Calculated properties

## Th2CuAsN2 (P63/mmc, No. 194)
r2SCAN results
total magnetic moment: 0.00 μB per formula unit

## MoWSrO7 (P21/c, No. 14)
r2SCAN results
magnetic moment: 0.00 μB per formula unit

## perovskite CrTlO3
r²SCAN+U results
total spin moment per formula unit: 0.00 μB

## Pd4LiGeSi (P4/mmm, No. 123)
r²SCAN+rVV10 results
net moment per formula unit: 0.00 μB